DFT results

According to r²SCAN, melt-quenched amorphous B16Co38Ni46 (remark: a learned potential made the glass) has a vibrational entropy at 300 K of 3.25 k_B per atom and a zero-point energy of 45.2 meV/atom.

At the r2SCAN+rVV10 level, glassy SnO2-In2O3-Al2O3 (20.8 mol% In2O3 and 13.4 mol% Al2O3, balance SnO2) (remark: a learned potential made the glass) shows a vibrational entropy at 300 K of 2.31 k_B per atom and a zero-point energy of 70.4 meV/atom.

According to r2SCAN+rVV10, glassy SiOxNy (N/(N+O) = 0.19) (remark: a learned potential made the glass) has a vibrational entropy at 300 K of 1.53 k_B per atom and a zero-point energy of 106 meV/atom.

At the r2SCAN+rVV10 level, glassy Si0.95Ba0.05OxNy (N/(N+O) = 0.19) (remark: a learned potential made the glass) shows a vibrational entropy at 300 K of 1.66 k_B per atom and a zero-point energy of 104 meV/atom.

According to r2SCAN+rVV10, amorphous Si24Ge22S48Te6 (remark: a learned potential made the glass) has a vibrational entropy at 300 K of 3.55 k_B per atom and a zero-point energy of 46.7 meV/atom.

According to r2SCAN+rVV10, glassy Ti0.88Al0.12O1.94 (remark: a learned potential made the glass) has a vibrational entropy at 300 K of 1.98 k_B per atom and a zero-point energy of 76.5 meV/atom.

At the r²SCAN level, amorphous Co74Zr19Mo7 (remark: a learned potential made the glass) shows a vibrational entropy at 300 K of 3.88 k_B per atom and a zero-point energy of 32.7 meV/atom.

At the r2SCAN+rVV10 level, amorphous Ge13S49Se27Te11 (remark: a learned potential made the glass) shows a vibrational entropy at 300 K of 4.50 k_B per atom and a zero-point energy of 34.4 meV/atom.

At the r2SCAN+rVV10 level, glassy Al0.54La0.46OxNy (N/(N+O) = 0.14) (remark: a learned potential made the glass) shows a vibrational entropy at 300 K of 2.37 k_B per atom and a zero-point energy of 71.8 meV/atom.

According to r2SCAN+rVV10, glassy Ge12Sb19Se69 (remark: a learned potential made the glass) has a vibrational entropy at 300 K of 5.16 k_B per atom and a zero-point energy of 24.8 meV/atom.

According to r2SCAN+rVV10, glassy ZnO-Ga2O3-MgO (20.5 mol% MgO and 13.6 mol% Ga2O3, balance ZnO) (remark: a learned potential made the glass) has a vibrational entropy at 300 K of 2.56 k_B per atom and a zero-point energy of 63.5 meV/atom.

According to r2SCAN+rVV10, glassy Si0.72Ca0.17Y0.11OxNy (N/(N+O) = 0.59) (remark: a learned potential made the glass) has a vibrational entropy at 300 K of 1.68 k_B per atom and a zero-point energy of 96.9 meV/atom.

According to r2SCAN+rVV10, glassy Ge15S50Te35 (remark: a learned potential made the glass) has a vibrational entropy at 300 K of 4.61 k_B per atom and a zero-point energy of 33.1 meV/atom.

According to r2SCAN+rVV10, glassy Ge32S38Se12Te18 (remark: a learned potential made the glass) has a vibrational entropy at 300 K of 4.37 k_B per atom and a zero-point energy of 34.4 meV/atom.

According to r²SCAN, melt-quenched amorphous Ni44P25Pt31 (remark: a learned potential made the glass) has a vibrational entropy at 300 K of 4.03 k_B per atom and a zero-point energy of 35.2 meV/atom.

At the r²SCAN level, melt-quenched amorphous Co5Fe83P12 (remark: a learned potential made the glass) shows a vibrational entropy at 300 K of 3.46 k_B per atom and a zero-point energy of 38.9 meV/atom.

At the r²SCAN level, melt-quenched amorphous Ca59Mg16P5Zr20 (remark: a learned potential made the glass; the alloy has partly unmixed) shows a vibrational entropy at 300 K of 4.74 k_B per atom and a zero-point energy of 25.0 meV/atom.

At the r²SCAN level, melt-quenched amorphous Ta34Zr66 (remark: a learned potential made the glass; some cells are partly ordered) shows a vibrational entropy at 300 K of 4.97 k_B per atom and a zero-point energy of 22.8 meV/atom.

According to r2SCAN+rVV10, glassy As11Ge16Se73 (remark: a learned potential made the glass) has a vibrational entropy at 300 K of 4.97 k_B per atom and a zero-point energy of 27.2 meV/atom.

At the r2SCAN+rVV10 level, glassy Hf0.92Al0.08O1.96 (remark: a learned potential made the glass) shows a vibrational entropy at 300 K of 2.39 k_B per atom and a zero-point energy of 69.1 meV/atom.

At the r2SCAN+rVV10 level, amorphous Zr oxynitride with 45% N (remark: a learned potential made the glass) shows a vibrational entropy at 300 K of 2.27 k_B per atom and a zero-point energy of 68.2 meV/atom.

At the r2SCAN+rVV10 level, glassy B66C8N26 (3.087 g/cm3) (remark: a learned potential made the glass; the glass is under strong stress) shows a vibrational entropy at 300 K of 0.637 k_B per atom and a zero-point energy of 143 meV/atom.

At the r2SCAN+rVV10 level, glassy Ta0.78Y0.22O2.28 (remark: a learned potential made the glass) shows a vibrational entropy at 300 K of 2.44 k_B per atom and a zero-point energy of 70.2 meV/atom.

At the r²SCAN level, melt-quenched amorphous Fe68Si16Zr16 (remark: a learned potential made the glass) shows a vibrational entropy at 300 K of 3.57 k_B per atom and a zero-point energy of 37.8 meV/atom.

At the r2SCAN+rVV10 level, glassy ZrO2-HfO2-La2O3-TiO2 (28.6 mol% HfO2, 17.1 mol% TiO2 and 14.3 mol% La2O3, balance ZrO2) (remark: a learned potential made the glass) shows a vibrational entropy at 300 K of 2.50 k_B per atom and a zero-point energy of 64.9 meV/atom.

At the r2SCAN+rVV10 level, glassy TiO2-Nb2O5-SiO2 (32.7 mol% SiO2 and 17 mol% Nb2O5, balance TiO2) (remark: a learned potential made the glass) shows a vibrational entropy at 300 K of 2.04 k_B per atom and a zero-point energy of 82.1 meV/atom.

According to r2SCAN+rVV10, glassy (In2O3)0.71(ZnO)0.29 (remark: a learned potential made the glass) has a vibrational entropy at 300 K of 2.73 k_B per atom and a zero-point energy of 59.0 meV/atom.

According to r2SCAN+rVV10, glassy Si0.94Zr0.06OxNy (N/(N+O) = 0.28) (remark: a learned potential made the glass) has a vibrational entropy at 300 K of 1.54 k_B per atom and a zero-point energy of 105 meV/atom.

According to r²SCAN, melt-quenched amorphous Co59Fe30Nb11 (remark: a learned potential made the glass) has a vibrational entropy at 300 K of 3.62 k_B per atom and a zero-point energy of 35.8 meV/atom.

At the r2SCAN+rVV10 level, glassy Ge19S9Se72 (remark: a learned potential made the glass) shows a vibrational entropy at 300 K of 4.90 k_B per atom and a zero-point energy of 28.9 meV/atom.

At the r²SCAN level, melt-quenched amorphous Ti0.6Zr0.4 (remark: a learned potential made the glass; some cells are partly ordered) shows a vibrational entropy at 300 K of 4.16 k_B per atom and a zero-point energy of 30.1 meV/atom.

According to r2SCAN+rVV10, glassy C0.64H0.26B0.1 (2.076 g/cm3) (remark: a learned potential made the glass) has a vibrational entropy at 300 K of 0.639 k_B per atom and a zero-point energy of 197 meV/atom.